| Formula | Space group | Case | Method | Remark | Result |
|---|---|---|---|---|---|
| AgIF6 | Fm-3m | - | DFT (r2SCAN) | - | E above hull 85 meV/atom; atomization energy per atom 2.64 eV per atom; crystal density 3.39 g/cc; heat of formation with spin-orbit effects included -1.456 eV per atom |
| Cu5Au2Si | I4/mmm | - | DFT (r2SCAN) | - | shear modulus 34.7 GPa; Young's modulus (Y) 97.0 GPa; transverse contraction ratio 0.40; crystal density 11.7 g/cc; incompressibility K 160 GPa; universal anisotropy factor A_U 8.3 |
| U-Ni-Cd-Sn compound U2NiCdSn2 | P-6m2 | - | hybrid DFT (HSE06) | - | electronic DOS in a window of about ±0.2 eV centered on the Fermi energy 0.578 states/eV per atom; DOS spin polarization near E_F 20.06 %; maximum local spin moment 2.136 μB |
| O9Si3SnSr | P-6c2 | hole carriers | HSE06 + SOC | - | Seebeck coefficient S at T = 600 K and doping concentration 1e+18 cm⁻³ 761 uV/K; Seebeck coefficient S at T = 600 K and doping concentration 1e+19 cm⁻³ 562 uV/K; Seebeck coefficient S at T = 600 K and doping concentration 1e+20 cm⁻³ 364 uV/K; Seebeck coefficient S at T = 600 K and doping concentration 1e+21 cm⁻³ 165 uV/K |
| Nb0.75Ta0.25S2 | P6_3/mmc | random solid solution | r2SCAN+rVV10 | - | mean magnitude of m_s(Nb) inside atomic spheres 0.28 μB; mean magnitude of m_s(Ta) inside atomic spheres 0.19 μB |
| C54 TiGe2 | Fddd | +2% biaxial strain in the (100) plane, other dimensions held | DFT (LDA) | without LO-TO splitting | ω_max(Γ) 291 cm-1 |
| IrPt | Pmma | - | hybrid DFT (HSE06) | - | softest optical mode frequency at q = 0 (negative if unstable) -34.67 cm-1 |
| Ir2ZrSi | Cmcm | (111) surface | DFT (r2SCAN) | - | surface energy γ 2.24 J/m² |
| Br2Cl4K2Ti | I4/mmm | - | r2SCAN+rVV10 shifted to the HSE06 gap | - | long-wavelength index of refraction 1.95; electronic part of the relative permittivity (ε_el) 3.82; index of refraction n for 589 nm light 2.07; birefringence in the long-wavelength limit 0.055; birefringence Δn at 589 nm 0.080; Abbe no. 8.8 |
| InGaN (18.75% In)/GaN interface, coherently strained to (10−10)-oriented ZnO | - | - | HSE06 + SOC | - | conduction-band offset (GaN minus In0.1875Ga0.8125N) 0.440 eV; calculated band gap of In0.1875Ga0.8125N 2.436 eV; calculated band gap of GaN 3.047 eV |
| La-Au-Al-Sn compound La2Au3AlSn4 | P-4m2 | - | DFT (PBEsol) | - | optical reflectance for 589 nm light 59.27 %; index of refraction n for 589 nm light 3.182; Im(ñ) at 589 nm 3.709; Im(ñ) at 193 nm 2.129 |
| Ca6PdO8 (calcium palladium oxide) | Fm-3m | 300 K | DFT (r2SCAN) | - | wavenumber below which vibrational modes carry 50% of the heat current 79 cm-1; wavenumber below which vibrational modes carry 90% of the heat current 234 cm-1 |
| Mg6SSe5 | C2/m | selenium-site vacancy, Wyckoff position 4g (0, 0.33, 0) | r2SCAN with HSE06 band edges | further charges may be stable | emission bandwidth at 300 K for hole capture by a center of charge +1 0.51 eV |
| Pt4Rh | I4/m | - | SevenNet-l3i5 (machine-learned potential) | - | bulk elastic modulus 238 GPa |
| Ca2Pd3PtGe4 (calcium palladium platinum germanide) | P-4m2 | - | DFT (r2SCAN) | - | electronic density of states N(E_F) with SO coupling 0.45 per eV per atom |
| MoSe4Te4W3 | P3m1 | - | r2SCAN+rVV10 | - | average Bader charge of W 0.86 e; average Bader charge of Mo 1.10 e; average Bader charge of Te -0.34 e; average Bader charge of Se -0.58 e |